CoF4Tl2 (space group C2/m, No. 12) was studied in HSE, where its sizes of the largest moments within atomic spheres (Co) equals 2.63 μB.